compound	space group	system	theory	remark	result
Cu(NH3)2Br	C2/c	-	r2SCAN+rVV10	-	specific heat cv at 298 K 0.678 J/(g K)
Pd5In	R32	-	HSE12	-	electronic density of states near the Fermi level (within about 0.4 eV) 0.423 states/eV per atom
Sn4Au3Rb (001) surface	P4/mmm	-	r²SCAN	-	surface formation energy 0.43 J/m²
TaCs3S4	Pnma	-	r2SCAN+rVV10	-	root-mean-square displacement of Cs along one axis at 0 K 0.052 Å; root-mean-square displacement of Ta along one axis at 0 K 0.038 Å; root-mean-square displacement of S along one axis at 0 K 0.064 Å
Sr10P6O24S	P-3	-	r²SCAN	-	energy above the convex hull 0.0 meV per atom; atomisation energy per atom 5.80 eV per atom; theoretical density 4.07 g/cm³
Sc6BiS4	Cmcm	-	r²SCAN	-	total DOS at the Fermi energy calculated with SOC 0.52 per eV per atom
AgCsF3	I4/mcm	-	r²SCAN	-	maximum integrated spin magnetization within an atomic sphere 0.42 μB
amorphous Al0.8Si0.2O1.6 on 4H-SiC	-	-	r2SCAN with hybrid band edges	a learned potential made the glass; this method failed a lab check: barrier for electrons	electron barrier from 4H-SiC into Al0.8Si0.2O1.6 1.30 eV
Hf2La2O5S2	I4/mmm	-	r²SCAN	-	theoretical density 6.62 g/cm³; energy above the convex hull of competing phases -11 meV per atom; atomisation energy per atom 7.15 eV per atom
Ga2YCa	P4/mmm	-	r²SCAN	-	unscreened plasma frequency 4.99 eV; vF,rms 6.83 ×10⁵ m/s; ρ0λ product 15.1 ×10⁻¹⁶ Ω m²; minimum plasma energy ħω_p 4.79 eV; maximum plasma energy ħω_p 5.36 eV; resistivity–mean free path product along the best axis 12.6 ×10⁻¹⁶ Ω m²
Mn2CaSr3O5S2	I-4m2	-	r²SCAN	-	shortest Mn–O distance 1.93 Å; shortest Sr–O distance 2.53 Å; shortest Ca–S distance 2.70 Å
Lu2BiO2	I4/mmm	-	mBEEF	doubtful	reflectivity R(λ = 589 nm) 3.614 %; optical constant n at 589 nm 0.899
GaFe2Si	Pm-3m	-	r²SCAN	-	modulus of rigidity 126 GPa; Young's modulus (Y) 320 GPa; Poisson's ratio (μ) 0.28; theoretical density 8.00 g/cm³; bulk modulus 237 GPa; universal anisotropy index (5G_V/GR + KV/KR − 6) 0.14
Al8CoFe2	C2/m	-	r²SCAN	-	atomic volume 14.3 Å³/atom
CrCsP2S7	C2	-	SOGGA	-	highest spin moment of any atom 2.802 μB
Mg4Cu2Ga5	P2/m	-	r²SCAN	-	Vzz(Cu) 2.95 ×10²¹ V/m²; EFG asymmetry parameter η at the Cu site 0.50; magnitude of CQ(Cu) 15.7 MHz; highest NQR transition frequency for Cu 8.17 MHz
lanthanum monosilicide	Cmcm	-	r²SCAN	-	maximum integrated spin magnetization within an atomic sphere 0.16 μB
ferroelectric orthorhombic hafnium dioxide	-	uniaxially strained by -2.25% along [001]	r²SCAN	-	average electron effective mass 1.78 m_e
SrBaNF	R3m	n-type conduction	HSE06 + spin-orbit coupling	-	thermopower S with 1e+18 carriers/cm³ at 900 K -648 μV/K; thermopower S with 1e+19 carriers/cm³ at 900 K -452 μV/K; thermopower S with 1e+20 carriers/cm³ at 900 K -276 μV/K; thermopower S with 1e+21 carriers/cm³ at 900 K -136 μV/K
Ni7Na2O14	P-1	-	r2SCAN+U	-	net magnetic moment μ 0.00 μ_B/atom
Bi4S5Te	C2/m	-	r2SCAN+SOC	-	formation energy per atom -0.19 eV per atom
HgBa2AsSb	P21/m	-	PET-OMat-S (machine-learned potential)	-	bulk elastic modulus 25 GPa
GeH4	C2/c	at 8 GPa	HSE06+BSE	-	electron–hole binding energy of the lowest direct excitonic state 0.445 eV; BSE refractive index at 589 nm 2.207
scandium oxysulphide	P-3m1	-	r²SCAN	-	average electron effective mass 0.83 m_e